r²SCAN + spin-orbit coupling gives mobile electrons in C<sub>2</sub>H<sub>6</sub>KN<sub>4</sub>O<sub>4</sub>P (Fdd2) (remark: The electrons are so heavy that they may hop rather than move in bands, which the calculation assumes) a Seebeck coefficient at 600 K (doping 1e+18 per cm³) of -832 μV/K, a Seebeck coefficient at 600 K (doping 1e+19 per cm³) of -634 μV/K, a Seebeck coefficient at 600 K (doping 1e+20 per cm³) of -436 μV/K and a Seebeck coefficient at 600 K (doping 1e+21 per cm³) of -236 μV/K.
r2SCAN predicts that AlAu<sub>2</sub>La<sub>2</sub> (C2/m) has a field gradient Vzz (Al) of 1.87 ×10²¹ V/m², a field gradient's asymmetry (Al) of 0.05, a quadrupole coupling size (Al) of 6.64 MHz and a highest NQR line (Al) of 1.99 MHz.
r²SCAN with HSE06 band edges predicts that H<sub>i</sub> in N<sub>2</sub>SeZr<sub>2</sub> (P6<sub>3</sub>/mmc) (remark: further charges may be stable) has a transition level above valence band (+1/-1) of 1.07 eV and a transition level below conduction band (+1/-1) of 0.09 eV.
PBEsol predicts that Ti4RuPtSi4 (C2/m) has a bulk modulus of 181 GPa.
sX-LDA predicts that SrHOCl (P63mc) (+0.75% biaxial strain in the (11-20) plane) has a theoretical band gap of 5.95 eV.
r2SCAN predicts that Mo<sub>3</sub>Si<sub>5</sub> (P4/mmm) has a density of 6.58 g/cm³, an energy above competing phases of 130 meV/atom, a cohesive energy of 5.36 eV/atom and a states at Fermi level of 0.42 per eV per atom.
r²SCAN + spin-orbit coupling gives mobile electrons in H<sub>5</sub>Na<sub>3</sub>O<sub>16</sub>Se<sub>4</sub> (P-1) a Seebeck coefficient at 600 K (doping 1e+18 per cm³) of -526 μV/K, a Seebeck coefficient at 600 K (doping 1e+19 per cm³) of -330 μV/K, a Seebeck coefficient at 600 K (doping 1e+20 per cm³) of -149 μV/K and a Seebeck coefficient at 600 K (doping 1e+21 per cm³) of -36 μV/K.
r2SCAN gives Au4Cd10As (R-3m) a shear modulus of 8 GPa and a Young's modulus of 24 GPa.
r²SCAN+rVV10 predicts that At<sub>3</sub>Br<sub>3</sub>Zr<sub>2</sub> (P-62m) has a field gradient Vzz (Br) of -9.52 ×10²¹ V/m², a field gradient's asymmetry (Br) of 0.75, a quadrupole coupling size (Br) of 71.1 MHz and a highest NQR line (Br) of 38.7 MHz.
r²SCAN+U predicts that F<sub>2</sub>MgMnO<sub>8</sub>P<sub>2</sub>V (P1) has an electron mass (at 2° from b) of 1.9 m_e and an electron mass (at 9° from [10−1]) of 20 m_e.
HSE06 gives FO<sub>2</sub>V (P1) a theoretical least direct gap of 3.11 eV and a theoretical band gap with spin-orbit coupling of 3.07 eV.
r2SCAN gives ordered GeSe<sub>0.2</sub>S<sub>0.8</sub> (C2/m) a bulk modulus of 56 GPa.
r2SCAN gives CaP<sub>2</sub>S<sub>6</sub> (C2/c) (for T = 300 K) a median speed (heat carriers along the best direction) of 1.7 km/s and a median lifetime (heat carriers along the best direction) of 1.6 ps.
r²SCAN+U predicts that NiMoO4 (P21/c) has an energy above hull of 30 meV/atom and a density of 4.76 g/cm³.
r2SCAN predicts that Au5Al2Bi (Immm) has a quadrupole coupling size (Bi) of 120 MHz and a highest NQR line (Bi) of 19.1 MHz.
r2SCAN gives a NbPdSi(101) slab (Pnma) a surface energy of 2.35 J/m².